DFT results

We ran r²SCAN on magnesium thiochromite (MgCr2S4) [#12] and found that its unit-cell volume (14 atoms) is 248.5 Å³. We ran MACE-MPA-0 (machine-learned potential) on ilmenite-type lithium metatantalate [#148] and found that its unit-cell volume (hexagonal axes, Z = 6) is 347.8 Å³.